Simulation summary

At the DFT-r2SCAN level, Al3 Ni1 Zr2 [#194] shows a permittivity at 633 nm (ε1) of 3.1 and a permittivity at 633 nm (ε2) of 22.

According to DFT-r2SCAN, Ge2 Sc6 Si1 Te3 [#12] has a permittivity at 633 nm (ε1) of 4.6 and a permittivity at 633 nm (ε2) of 14.

According to DFT-r2SCAN, Ba2 Ga3 Si2 [#12] has a permittivity at 633 nm (ε1) of 8.1 and a permittivity at 633 nm (ε2) of 19.

At the DFT-r2SCAN level, Ca2 Mg3 Zn4 [#64] shows a permittivity at 633 nm (ε1) of -17 and a permittivity at 633 nm (ε2) of 14.

According to DFT-r2SCAN, Ba1 In2 Pd2 Sr1 [#164] has a permittivity at 633 nm (ε1) of -7.9 and a permittivity at 633 nm (ε2) of 6.6.

According to DFT-r2SCAN, Ir4 Mg1 Si6 [#121] has a permittivity at 633 nm (ε1) of 9.4 and a permittivity at 633 nm (ε2) of 7.9.

At the DFT-r2SCAN level, Ru1 Se1 Sn1 [#14] shows a permittivity at 633 nm (ε1) of 11 and a permittivity at 633 nm (ε2) of 13.

According to DFT-r2SCAN, Au2 Ge1 Pd8 [#12] has a permittivity at 633 nm (ε1) of -10 and a permittivity at 633 nm (ε2) of 19.

According to DFT-r2SCAN, As4 Ba1 Cu6 [#139] has a permittivity at 633 nm (ε1) of -4.8 and a permittivity at 633 nm (ε2) of 2.6.

At the DFT-r2SCAN level, Au8 Pt1 [#139] shows a permittivity at 633 nm (ε1) of -9.6 and a permittivity at 633 nm (ε2) of 11.

At the DFT-r2SCAN level, N1 Pt2 W3 [#213] shows a permittivity at 633 nm (ε1) of 2.3 and a permittivity at 633 nm (ε2) of 35.

According to DFT-r2SCAN, Pd4 Pt4 Ta1 [#139] has a permittivity at 633 nm (ε1) of -3.7 and a permittivity at 633 nm (ε2) of 27.

According to r2SCAN+rVV10, La2 S1 Sb1 [#164] has a permittivity at 633 nm (ε1) of 5.6 and a permittivity at 633 nm (ε2) of 6.1.

At the DFT-r2SCAN level, Cu2 Ga2 Sc2 Y1 [#166] shows a permittivity at 633 nm (ε1) of -0.21 and a permittivity at 633 nm (ε2) of 17.

According to DFT-r2SCAN, YPt3O6 [Cmmm] has a permittivity at 633 nm (ε1) of 9.0 and a permittivity at 633 nm (ε2) of 6.5.

At the DFT-r2SCAN level, Ga1 Ti2 W1 [#123] shows a permittivity at 633 nm (ε1) of 6.1 and a permittivity at 633 nm (ε2) of 25.

At the DFT-r2SCAN level, Pd2AuAl2 [Cmc21] shows a permittivity at 633 nm (ε1) of -5.2 and a permittivity at 633 nm (ε2) of 11.

At the r2SCAN+rVV10 level, BaAg6Bi2 [P4/mmm] shows a permittivity at 633 nm (ε1) of -1.9 and a permittivity at 633 nm (ε2) of 9.8.

At the DFT-r2SCAN level, Sr1 Zn3 [#63] shows a permittivity at 633 nm (ε1) of -5.4 and a permittivity at 633 nm (ε2) of 14.

At the DFT-r2SCAN level, Au5 Pd1 Sc6 [#65] shows a permittivity at 633 nm (ε1) of -3.6 and a permittivity at 633 nm (ε2) of 5.2.

According to DFT-r2SCAN, Al7 Au1 La2 [#99] has a permittivity at 633 nm (ε1) of -3.0 and a permittivity at 633 nm (ε2) of 27.

According to DFT-r2SCAN, La2PtAgGe4 [Amm2] has a permittivity at 633 nm (ε1) of -0.59 and a permittivity at 633 nm (ε2) of 18.

According to DFT-r2SCAN, Ag1 F8 Li2 Zn1 [#65] has a permittivity at 633 nm (ε1) of 2.9 and a permittivity at 633 nm (ε2) of 3.1.

At the DFT-r2SCAN level, Ta5Ru6Al [Immm] shows a permittivity at 633 nm (ε1) of 12 and a permittivity at 633 nm (ε2) of 30.